Computed values

Sr2MgSb2 (Cmc21), interstitial Sr, in the growth that favours it most by r²SCAN+rVV10 with HSE06 band edges → formation energy with Fermi level at valence band top (charge +2) -0.64 eV, formation energy with Fermi level at valence band top (charge +1) 0.64 eV, formation energy with Fermi level at valence band top (charge 0) 1.98 eV
Li₂Ba₂SbAs (P-6m2), potassium on the barium site, in the growth that favours it most by r²SCAN+rVV10 with HSE06 band edges → formation energy with Fermi level at valence band top (charge 0) 0.65 eV, formation energy with Fermi level at valence band top (charge -1) 0.66 eV
gamma-calcium orthosilicate, calcium self-interstitial, in the growth that favours it most by r²SCAN with HSE06 band edges → formation energy with Fermi level at valence band top (charge +2) -5.44 eV
AgMg₂GaTe₄ (I-42m), nitrogen on the tellurium site, in the growth that favours it most by r²SCAN+rVV10 with HSE06 band edges (remark: further charges may be stable) → formation energy with Fermi level at valence band top (charge -1) 3.27 eV